formula	space group	system	method	remark	result
orthorhombic TbAgAs2	Pnma	-	DFT-r2SCAN	-	barycentre of the filled part of the As 4p band referenced to the Fermi energy -2.94 eV
trigonal LaInTeO6	P312	-	DFT-r2SCAN	-	modulus of rigidity (G) 53.0 GPa; modulus of elasticity 141 GPa; Poisson's ratio 0.32; density 6.11 g/cc; incompressibility K 128 GPa; A_U 0.62
triclinic PbCoHBP2O9	P-1	-	r2SCAN+U	-	compression modulus 70 GPa
monoclinic C12H11ClN2O8	C2/c	-	DFT-HSE06	-	computed minimum direct energy gap 4.74 eV; computed band gap with SOC 4.73 eV
RbLiBr2	Immm	at 3 GPa	DFT-HSE06	-	computed E_g (direct) 5.579 eV
Bi4Te1.5Se1.5	R-3m	random solid solution	DFT-HSE06	HSE06's gap comes out narrower than the semilocal one, so one of them is wrong	computed band gap 0.00 eV
triclinic ordered Hf0.5Ti0.5O2	P-1	titanium self-interstitial (Ti(i))	DFT-HSE06	further charges may be stable	zero-phonon line for hole capture in charge state +3 3.00 eV; E_rel (h⁺ capture at q = +3) 1.03 eV; mean phonon energy ħω for hole capture at q = +3 71 meV; lower limit of the Huang-Rhys parameter for hole capture at q = +3 14.6; classical barrier height E_b for nonradiative h⁺ capture at q = +3 0.94 eV; emission peak energy for radiative hole capture in charge state +3 1.97 eV
rhombohedral ordered AlP0.2As0.8	R-3m	under uniaxial strain of +1.2% in the [0001] direction	DFT-r2SCAN	-	computed band gap 0.00 eV